r²SCAN predicts that the 193Ir Mössbauer effect in orthorhombic LaIr₂In₅ in #71 has an isomer shift against Ir metal (Ir) of -0.05 mm/s.

r²SCAN predicts that the 193Ir Mössbauer effect in tetragonal Nb₂Ir₂InBi in #122 has an isomer shift against Ir metal (Ir) of 0.99 mm/s.

r²SCAN gives the 193Ir Mössbauer effect in tetragonal Hf₂IrIn in #123 an isomer shift against Ir metal (Ir) of 1.03 mm/s.

r²SCAN predicts that the 193Ir Mössbauer effect in 6H-perovskite Ba₃TiIr₂O₉ has an isomer shift against Ir metal (Ir) of -1.01 mm/s.

r²SCAN+rVV10 predicts that the 193Ir Mössbauer effect in triclinic BaAg₂IrBr₈ in #2 has an isomer shift against Ir metal (Ir) of -1.61 mm/s.

r²SCAN gives the 193Ir Mössbauer effect in orthorhombic MgIrAs in #62 an isomer shift against Ir metal (Ir) of -0.62 mm/s.